cesium gadolinium sulfide (CsGdS2) (R-3m, no. 166)
functional: GGA-PBE
conventional cell volume (hexagonal axes): 361.8 Å³
number of atoms in the cell: 12

Suzuki phase CdCl8Na6
functional: r2SCAN+D3(BJ)
conventional cell volume (Z = 4): 1367 Å³